{"formula": "NiRhAs", "sg": "Pnma", "xc": "r2SCAN meta-GGA", "absorption of a small sphere in water (400 to 700 nm) [μm²/μm³]": 14, "absorption of a small sphere in water (700 to 1350 nm) [μm²/μm³]": 4.3}
{"formula": "Y2SrSe3", "sg": "Immm", "xc": "r2SCAN+rVV10", "absorption of a small sphere in water (400 to 700 nm) [μm²/μm³]": 27, "absorption of a small sphere in water (700 to 1350 nm) [μm²/μm³]": 23}
{"formula": "Ru3Nd2Ge5", "sg": "Ibam", "xc": "r2SCAN meta-GGA", "absorption of a small sphere in water (400 to 700 nm) [μm²/μm³]": 11, "absorption of a small sphere in water (700 to 1350 nm) [μm²/μm³]": 5.2}
{"formula": "CuIrHf", "sg": "Cmcm", "xc": "r2SCAN meta-GGA", "absorption of a small sphere in water (400 to 700 nm) [μm²/μm³]": 16, "absorption of a small sphere in water (700 to 1350 nm) [μm²/μm³]": 5.4}
{"formula": "InRh3", "sg": "I4/mmm", "xc": "r2SCAN meta-GGA", "absorption of a small sphere in water (400 to 700 nm) [μm²/μm³]": 10, "absorption of a small sphere in water (700 to 1350 nm) [μm²/μm³]": 2.7}
{"formula": "Cu2SrP4", "sg": "I4/mmm", "xc": "r2SCAN meta-GGA", "absorption of a small sphere in water (400 to 700 nm) [μm²/μm³]": 11, "absorption of a small sphere in water (700 to 1350 nm) [μm²/μm³]": 8.8}
{"formula": "IrMnBr6", "sg": "P-31m", "xc": "r2SCAN+U+rVV10", "absorption of a small sphere in water (400 to 700 nm) [μm²/μm³]": 4.1, "absorption of a small sphere in water (700 to 1350 nm) [μm²/μm³]": 4.7}
{"formula": "Mg2TaRh5B2", "sg": "P4/mbm", "xc": "r2SCAN meta-GGA", "absorption of a small sphere in water (400 to 700 nm) [μm²/μm³]": 12, "absorption of a small sphere in water (700 to 1350 nm) [μm²/μm³]": 6.3}